DFT results

With r2SCAN+rVV10 shifted to the HSE06 gap, we obtain for Li$_{3}$Tl$_{3}$ZnBr$_{8}$ in R$\bar{3}$m a refractive index at 589 nm (across c) of 2.08 and a refractive index at 589 nm (along c) of 2.23.
With PET-MAD-S 1.6 (machine-learned potential), we obtain for cesium hexafluoroscandate (Cs$_{3}$ScF$_{6}$) in I4/m a volume of 21.8 Å³/atom.